First-principles data

Compound; Space group; System; Functional; Remark; Result
Mg4SnSe6; Cc; Mg vacancy, site 4a at 0.15 0.38 0.48; HSE06; further charges may be stable; "(0/+2) transition level below the conduction band 2.03 eV; (−2/0) transition level above the valence band 1.15 eV; (−2/0) transition level below the conduction band 1.53 eV"
Bi12VO20; #197; Bi–V antisite pair, charge: 0; r²SCAN+U; -; formation energy of a close antisite pair 0.39 eV